First-principles data

* RbK3Sc36Zr16O8 in P-6m2: r2SCAN meta-GGA cell volume V 1396 Å³, number of formula units Z 1
* Al4PSb3 in Pmm2: PET-OMAD-S (machine-learned potential) volume of the unit cell 213.0 Å³, number of formula units Z 1, volume per atom 26.62 Å³
* MnBr3 in P-1: r2SCAN+rVV10 unit cell volume 218.5 Å³, number of atoms in the cell 8
* YTiB4 in P6/mmm: HSE12 volume of the unit cell (6 atoms) 60.01 Å³
* KBaGaTe5 in I4: r2SCAN+rVV10 volume of the conventional unit cell 1064 Å³, number of formula units Z 4, volume per atom 33.24 Å³
* SrLaAgSTe2 in Cmcm: HSE06 hybrid DFT unit cell volume (24 atoms) 712.5 Å³
* Sc6YGaO12 in R-3: r2SCAN+D3(BJ) unit cell volume (hexagonal axes) 714.9 Å³, number of atoms in the cell 60, volume per atom 11.92 Å³
* C32H28Ag2F2N2O4 in P-1: r2SCAN+rVV10 cell volume 665.0 Å³, number of formula units Z 1, volume per atom 9.500 Å³
* YbInI4 in P2/m: r2SCAN+rVV10 volume of the unit cell (6 atoms) 239.2 Å³
* NaInTe2 in I4/mcm: BEEF-vdW volume of the unit cell (Z = 4) 524.6 Å³, volume per atom 32.79 Å³
* HoY4N5 in I4/mmm: r2SCAN meta-GGA unit cell volume 291.8 Å³, number of formula units Z 2
* YNbN2O in Ima2: DFT (PBEsol) unit cell volume 245.1 Å³, number of atoms in the cell 20, volume per atom 12.25 Å³
* NpIrSn in Amm2: r2SCAN meta-GGA unit cell volume (18 atoms) 389.0 Å³
* CaLa7Zn2 in Amm2: SevenNet-0 (machine-learned potential) unit cell volume 665.0 Å³, number of atoms in the cell 20
* Ba3Sr2CaTe6 in C2/m: r2SCAN+rVV10 volume of the unit cell 939.4 Å³, number of formula units Z 2
* perovskite HgTiO3 in R-3c: DFT (PBEsol) cell volume (hexagonal axes, Z = 6) 341.0 Å³
* VPt3 in Pm-3m: DFT (PBEsol) cell volume (4 atoms) 57.94 Å³
* Ba5Sr2 in R-3m: r2SCAN meta-GGA volume of the conventional unit cell (hexagonal axes, 21 atoms) 1318 Å³, volume per atom 62.74 Å³
* Sc4Se3Te3 in C2/m: DFT-LDA unit-cell volume 514.5 Å³, number of atoms in the cell 20
* Ba4Ga4SnSe12 in P-42_1c: r2SCAN0 unit cell volume 1231 Å³, number of formula units Z 2
* Ti4MnCu3 in P4/mmm: MACE-MPA-0 (machine-learned potential) unit cell volume 113.1 Å³, number of atoms in the cell 8
* C10H10Br6IN2P in C2/m: r2SCAN+D3(BJ) unit-cell volume (Z = 2) 959.4 Å³, volume per atom 15.99 Å³
* B33 ZrNi: EAM (force field) (remark: doubtful: it relaxed to a cell whose proportions differ from the given one's by over 8%) cell volume V (Z = 4) 126.7 Å³
* Cu2CdGeS2Se2 in Fmm2: DFT (PBEsol) unit cell volume (Z = 4) 669.4 Å³